Crystal, Functional, Unit cell volume (16 atoms) [Å³]
kesterite-type Ag2ZnGeS4, PET-MAD-S 1.6 (machine-learned potential), 343.7